* α-PbO2-type germanium dioxide, at 600 K: DFT (r2SCAN) κ_L along a in a single 100 nm grain 9.0 W/m-K, intragranular κ_lat along the b axis (grain size 100 nm) 7.8 W/m-K, grain-interior phonon thermal conductivity parallel to c at 100 nm grain size 10 W/m-K
* NiSrSi2O6 in C2/c, no. 15, at 300 K: r2SCAN+U phonon frequency at 50% of cumulative κ_lat (grain size 100 nm) 101 1/cm, phonon frequency at 90% of cumulative κ_lat (grain size 100 nm) 366 1/cm
* RbPuMo2O8 in P-3m1: DFT (r2SCAN) shortest Mo–O bond length 1.72 Å, shortest Pu–O bond length 2.32 Å, shortest Rb–O bond length 3.02 Å
* Zn2Cd2SeTe3 in P-4m2, no. 115, substitutional antimony on the tellurium site (next to 2 Cd and 2 Zn), 1 in 12: DFT (r2SCAN) lattice parameter a 4.357 Å, unit-cell edge length c 12.67 Å, doped-site bond distance d_avg, averaged over the 4 nearest neighbours 2.682 Å, ΔV_atom/V_atom -0.252 %
* SmNi2B2C in I4/mmm: DFT (r2SCAN) heat of formation -0.5 eV/atom
* Hf3Zn3N in Fd-3m, dilute Co solute: DFT (r2SCAN) (remark: it replaces Zn; with a chemical potential of -0.34 eV for the replaced atom) heat of solution ΔH_sol from the pure element -0.20 eV
* LaAu2Sn2 in P21/m: DFT (r2SCAN) (ρλ)_max (worst transport axis) 26.6 ×10⁻¹⁶ Ω m²
* SbP4O12 in C2/c, no. 15: DFT (r2SCAN) energy above the convex hull 42 meV atom⁻¹, cohesive energy per atom 4.99 eV/atom, density ρ 3.49 g/cm³, formation energy per atom including spin-orbit coupling -2.037 eV/atom